Simulation summary

[r2SCAN+rVV10] SrLaPd₂Sb₂ [P6₃/mmc, no. 194]: N_4d(EF) of Sr in states/(eV·Sr atom) = 0.14, N_5d(EF) of La in states/(eV·La atom) = 0.27, N_4f(EF) of La in states/(eV·La atom) = 0.047, N_4d(EF) of Pd in states/(eV·Pd atom) = 0.21, N_5s(EF) of Sb in states/(eV·Sb atom) = 0.011, N_5p(EF) of Sb in states/(eV·Sb atom) = 0.34